DFT results

At the Boltzmann equation in the hybrid HSE06, with Ni's mass set to 200 level, MgNiMn₃O₈ [R-3m, No. 166] (temperature: 300, mass of: Ni, mass: 200.0) shows a mean frequency-normalised phonon broadening at room temperature from HSE06 Boltzmann transport with one element's atomic mass artificially changed of 1.04 %, a proportion of lattice thermal conductivity due to interband phonon tunnelling at room temperature (Boltzmann transport, HSE06, modified mass for one element) of 2.95 %, a HSE06-BTE ratio of four-phonon to total scattering for heat-conducting modes at room temperature, with the mass of one atomic species altered of 5.0 % and a κ_L-weighted median phonon MFP at room temperature (HSE06 BTE, one element's atomic mass modified) of 37.4 nm.